[DFT-r2SCAN] orthorhombic Cu2NiSe2 (Ibam): distance between the nearest nickel and selenium atoms = 2.41 Å, distance between the nearest copper and selenium atoms = 2.44 Å
[DFT-r2SCAN] Ba2Pt6SnSi (C2/m): average QTAIM atomic volume of Ba = 25.6 Å³, average QTAIM atomic volume of Pt = 23.9 Å³, average QTAIM atomic volume of Sn = 19.9 Å³, average QTAIM atomic volume of Si = 10.4 Å³
[r²SCAN+rVV10] silicon aluminum oxynitride glass (Si0.59Al0.41O0.735N0.706) (remark: a learned potential made the glass; this method failed its lab check; its conductivities tend to be low): vibrational thermal conductivity at 600 K in the Allen–Feldman model = 1.57 W/m·K
[DFT-r2SCAN] monoclinic Cm2SCl4 (C2/c): energy above the ground-state hull = 4 meV per atom, atomization energy per atom = 4.73 eV per atom, crystallographic density Dx = 6.43 g/cm3, net magnetic moment = 0.00 μB per formula unit, SOC-corrected formation energy = -2.463 eV per atom